PBE gives defect chalcopyrite Hg₂GeSe₄ (I4̄) a magnetic moment of 0.00 μB/atom.
r²SCAN+rVV10 predicts that CuTa₃S₆ (P6₃22) has a volumetric mass density of 7.58 g cm⁻³, a cohesive energy of 5.89 eV/atom and a total density of states (TDOS) at EF of 0.50 per eV per atom.
r²SCAN+rVV10 gives CuAlI2Cl4 (I-42m) an enthalpy of formation of -0.98 eV/atom.
PBE+D3(BJ) predicts that antifluorite dilithium sulfide has a calculated Eg of 4.37 eV.
r2SCAN predicts that NaCaCd₄ (F4̄3m) has an enthalpy of formation of -0.24 eV/atom.
HSE06 predicts that Lu₂Ti₂O₅Se₂ (I4/mmm) has a calculated Eg of 1.25 eV.
PBEsol predicts that CsCl-type MgAu has an electron-phonon coupling parameter of 0.371 and an average distance an electron travels between collisions at 300 K of 16.48 nm.
r²SCAN+rVV10 gives NaAuO2 (Cmcm) a volumetric mass density of 7.38 g cm⁻³, a ΔE vs. competing phases of 63 meV/atom and a cohesive energy of 3.52 eV/atom.
r²SCAN+U gives Ac₂CoMnO₆ (P1̄) a volumetric mass density of 8.96 g cm⁻³ and a ΔE vs. competing phases of -66 meV/atom.
r2SCAN predicts that Ba₂BiSbAs (Imm2) has a volumetric mass density of 6.51 g cm⁻³, a ΔE vs. competing phases of 39 meV/atom, a cohesive energy of 3.36 eV/atom and a total density of states (TDOS) at EF of 0.41 per eV per atom.
r2SCAN gives GdCuSb₂ (P4/nmm) a maximum on-site magnetic moment of 7.08 μB, a net magnetization of 0.00 T, an absolute value of the spin polarization at EF of 0.0 % and an energy gain of the FM state over the most stable alternative spin configuration of -4 meV per magnetic atom.
r²SCAN+rVV10 gives ordered Na₂.₅Li₀.₅Bi (P6̄m2) a mean atomic volume of 28.7 Å³ per atom.
r2SCAN predicts that Cs₄CoO₃ (Imm2) has a maximum on-site magnetic moment of 2.57 μB, a net magnetization of 0.00 T and an energy gain of the FM state over the most stable alternative spin configuration of -51 meV per magnetic atom.
r²SCAN+U gives CuFeO₃ (R3̄) a magnetic moment of 0.60 μB/atom.
r2SCAN predicts that TiFeAs (F4̄3m) has a volumetric mass density of 6.47 g cm⁻³, a ΔE vs. competing phases of 198 meV/atom, a cohesive energy of 4.58 eV/atom and a total density of states (TDOS) at EF of 0.36 per eV per atom.
r²SCAN+U predicts that Li2MnF4 (Imma) has a volumetric mass density of 3.13 g cm⁻³ and a ΔE vs. competing phases of 46 meV/atom.
LDA gives platinum monogermanide (PtGe) (P6₃/mmc) (lattice fixed to that of PtSn) a lowest zone-center optical phonon frequency (negative if imaginary) of -42.25 cm-1.
r2SCAN gives CaBeAs2 (I4/mmm) a planar-surface αs of 50 %, a −ε1/ε2 at 633 nm of 0.00, an optical reflectivity at a wavelength of 633 nm of 46 %, a visible light transmittance of a film 10 nm thick of 70 %, a reflectivity difference ΔR between polarisations at λ = 633 nm of 25 points and a mean interband contribution to Im ε between 800 and 2500 nm of 5.6.
r²SCAN+rVV10 predicts that KCuTiI₆ (R3) has a volumetric mass density of 4.39 g cm⁻³, a ΔE vs. competing phases of 64 meV/atom and a cohesive energy of 2.88 eV/atom.
EAM (force field) predicts that α-zirconium (P6₃/mmc) (at a pressure of 2 GPa) has a lowest zone-center optical phonon frequency (negative if imaginary) of 82.79 cm-1.
r2SCAN gives HfPd₄Pt₄ (I4/mmm) a magnetic moment of 0.00 μB/atom.
r2SCAN predicts that AgCuI₂ (P4̄m2) has a calculated Eg of 1.48 eV.
r²SCAN+rVV10 predicts that K₅AuO₂I₂ (Pbam) has a volumetric mass density of 4.15 g cm⁻³, a ΔE vs. competing phases of -36 meV/atom and a cohesive energy of 3.12 eV/atom.
r²SCAN+rVV10 predicts that BiSI (Pmmn) has a ΔE vs. competing phases of 48 meV/atom.
r²SCAN+U predicts that BeCr₁₂GeO₂₁ (P1̄) has a maximum on-site magnetic moment of 2.42 μB.
Experimentally, GaSe (phase not stated) has a smallest direct gap of 2.02 eV (single crystal, 298 K). HSE06 gives gallium monoselenide (GaSe) (P3̄m1) a calculated direct gap Eg^dir of 1.64 eV.
WC predicts that W3Cu (Pm-3m) has a density of states N(E) averaged over approximately EF ± 0.2 eV of 0.534 states/eV per atom and an average vF of 6.325 10⁵ m/s.
r2SCAN gives Tl2PtBr4 (P4/mmm) an enthalpy of formation of -0.72 eV/atom.
r²SCAN+rVV10 gives BaAgCuTe2 (Pnma) a volumetric mass density of 6.83 g cm⁻³, a ΔE vs. competing phases of 13 meV/atom and a cohesive energy of 3.79 eV/atom.
PBEsol+D3(BJ) predicts that Sn2SiGeO8 (Pm) has a mh* (harmonic average over directions) of 1.573 m_e.
r2SCAN gives NbVP (Pnma) a shear modulus of 119.7 GPa and an E of 305 GPa.
PBE predicts that Tm5Re2O12 (C2/m) (remark: 4f levels left out) has a calculated Eg of 0.12 eV.